DFT results

formula  symmetry  method  result
monoclinic Al2Cu3GaSe6  C2, No. 5  r²SCAN+D3(BJ)-ATM  unit cell volume (Z = 2) 513.6 Å³
WReO6  Fm-3m  GGA-PBE  unit cell volume (32 atoms) 443.7 Å³; volume per atom 13.87 Å³
orthorhombic GeMg2O6Zr  Pmm2, No. 25  PBE+D3(BJ)  unit cell volume (Z = 1) 128.6 Å³
orthorhombic ordered Zr0.5Ti0.5Si  Pmn21, No. 31  MACE-MPA-0 (machine-learned potential)  unit cell volume (8 atoms) 129.6 Å³
K2CuPdCl5  P4/mmm  r²SCAN  unit cell volume (9 atoms) 222.1 Å³; volume per atom 24.68 Å³
LaOs2Zn2C  P4/mmm  DFT-LDA  unit cell volume 91.50 Å³; number of formula units Z 1
CuP3O8  C2/m  r²SCAN  unit cell volume (24 atoms) 289.3 Å³
orthorhombic FeGa2  Fmmm, No. 69  r²SCAN  unit cell volume 387.1 Å³; number of atoms in the cell 24
tetragonal Al4CN2S  I-42m, No. 121  SevenNet-l3i5 (machine-learned potential)  unit cell volume 203.6 Å³; number of atoms in the cell 16
Mg6Cu2AuBi3  Immm  r²SCAN  unit cell volume (24 atoms) 529.8 Å³; volume per atom 22.08 Å³
hexagonal B6MoNbTi  P-6m2, No. 187  r²SCAN  unit cell volume 79.29 Å³; number of formula units Z 1
cubic perovskite BiKO3  Pm-3m, No. 221  LAK  unit cell volume (Z = 1) 75.95 Å³